Computed values

PET-OMAD-S (machine-learned potential) predicts that hexagonal PtPb has a frequency of the lowest Γ-point optical mode (negative values denote imaginary frequencies) of 70.95 cm-1, an average linear thermal expansion coefficient at 300 K of 19.22 ppm/°C, a basal-plane linear expansion coefficient α_⊥ at 300 K of 27.94 ppm/°C, a CTE ∥ c at 300 K of 1.771 ppm/°C, a Grüneisen parameter at 300 K of 2.991 and a heat capacity at constant pressure (300 K) of 51.62 J/(mol K). DFT (PBEsol) predicts that Mg2 Sb2 Sr1 (No. 164) has a frequency of the lowest Γ-point optical mode (negative values denote imaginary frequencies) of 74.54 cm-1, an average linear thermal expansion coefficient at 300 K of 13.88 ppm/°C, a basal-plane linear expansion coefficient α_⊥ at 300 K of 12.00 ppm/°C, a CTE ∥ c at 300 K of 17.62 ppm/°C, a Grüneisen parameter at 300 K of 1.271 and a heat capacity at constant pressure (300 K) of 120.80 J/(mol K). PET-OMAD-S (machine-learned potential) gives LuRh3B (Pm-3m) a frequency of the lowest Γ-point optical mode (negative values denote imaginary frequencies) of 92.85 cm-1, an average linear thermal expansion coefficient at 300 K of 7.820 ppm/°C, a Grüneisen parameter at 300 K of 1.688, a heat capacity at constant pressure (300 K) of 111.25 J/(mol K) and a S(298.15 K) of 163.70 J/(mol K). PET-OMAD-S (machine-learned potential) predicts that defect chalcopyrite CdGa2Te4 (I-4) has a frequency of the lowest Γ-point optical mode (negative values denote imaginary frequencies) of 50.82 cm-1, an average linear thermal expansion coefficient at 300 K of 9.681 ppm/°C, a Grüneisen parameter at 300 K of 0.652, a heat capacity at constant pressure (300 K) of 169.89 J/(mol K) and a S(298.15 K) of 308.56 J/(mol K). DFT (PBEsol) predicts that L12 TiIr3 has a frequency of the lowest Γ-point optical mode (negative values denote imaginary frequencies) of 133.4 cm-1, an average linear thermal expansion coefficient at 300 K of 6.525 ppm/°C, a Grüneisen parameter at 300 K of 2.271, a heat capacity at constant pressure (300 K) of 97.32 J/(mol K) and a S(298.15 K) of 130.24 J/(mol K). PET-OMAD-S (machine-learned potential) gives chalcopyrite CuAlSe2 (No. 122) a frequency of the lowest Γ-point optical mode (negative values denote imaginary frequencies) of 59.13 cm-1, an average linear thermal expansion coefficient at 300 K of 6.814 ppm/°C, a Grüneisen parameter at 300 K of 0.799, a heat capacity at constant pressure (300 K) of 92.48 J/(mol K) and a S(298.15 K) of 136.96 J/(mol K). PET-OMAD-S (machine-learned potential) predicts that As1 Ga3 P2 (No. 156) has a frequency of the lowest Γ-point optical mode (negative values denote imaginary frequencies) of 59.47 cm-1, an average linear thermal expansion coefficient at 300 K of 5.018 ppm/°C, a basal-plane linear expansion coefficient α_⊥ at 300 K of 6.263 ppm/°C, a CTE ∥ c at 300 K of 2.529 ppm/°C, a Grüneisen parameter at 300 K of 0.621 and a heat capacity at constant pressure (300 K) of 135.00 J/(mol K). PET-OMAD-S (machine-learned potential) gives V1 Zn3 (No. 221) a frequency of the lowest Γ-point optical mode (negative values denote imaginary frequencies) of 155.9 cm-1, an average linear thermal expansion coefficient at 300 K of 10.94 ppm/°C, a Grüneisen parameter at 300 K of 1.485, a heat capacity at constant pressure (300 K) of 94.80 J/(mol K) and a S(298.15 K) of 123.64 J/(mol K).